First-principles data

We ran r2SCAN with HSE06 band edges on orthorhombic AgSe2Tm (No. 19) and found that its depth of the n-type pinning level below EC is 1.23 eV.
When monoclinic O8ScTe2V (No. 14) is calculated with r2SCAN+rVV10 with HSE06 band edges (remark: only lower bounds), the depth of the n-type pinning level below EC is 0.63 eV.